crystal  space group  case  theory  remark  result
NbTi4N3  Cmcm, #63  -  DFT-r2SCAN  -  mass density 5.82 g/cc; cohesive energy of the solid 6.44 eV atom⁻¹; density of states at the Fermi energy 0.548 per eV per atom
Ca3C3Se  Cmmm  -  DFT-r2SCAN  -  occupation n_2p per C atom 3.6; occupation n_4p per Se atom 5.4; Se 4p-band center vs. VBM (occupied states) -2.99 eV
Ga4Sb3As  P-43m, #215  conduction electrons  r²SCAN with spin–orbit coupling  The undoped crystal's own electrons and holes change the coefficient by 10 μV/K or more up to 10¹⁹ per cm³ at 300 K, up to 10¹⁹ at 600 K and up to 10¹⁹ at 900 K, and the second set's often at heavier doping and lower temperature too. Those values hang on the overlap, and on giving electrons and holes the same relaxation time. r2SCAN can close a real gap. HSE06 gives these bands a gap of 0.27 eV  maximum power factor per unit relaxation time (PF/τ) at 300 K 1.3 ×10¹⁰ W/(m K² s); maximum power factor per unit relaxation time (PF/τ) at 600 K 5.9 ×10¹⁰ W/(m K² s); maximum power factor per unit relaxation time (PF/τ) at 900 K 14 ×10¹⁰ W/(m K² s)
Sn2MgF6  P21/c, #14  (0 1 0) surface, terminated by F over F and SnF, from the bulk band edges  DFT-HSE06  -  surface electron affinity (EA) 2.30 eV
K2HOCl  P21/m, #11  +2% uniaxial strain along [001]  DFT-r2SCAN  -  E(ε) − E(0) 0.802 meV per atom; uniaxial tensile stress (negative in compression) 0.621 GPa
CrSBr  Pmmn, #59  at 300 K  r²SCAN+rVV10  -  cutoff frequency for 50% of the phonon heat transport 84 1/cm; cutoff frequency for 90% of the phonon heat transport 201 1/cm
YbNaS2  R-3m, #166  -  DFT-HSE06  -  enthalpy of formation -1.84 eV atom⁻¹
Mn3Cs4Cl10  I4/mmm, #139  -  r²SCAN+U+rVV10  -  energy above the hull (EAH) 2 meV per atom; mass density 3.62 g/cc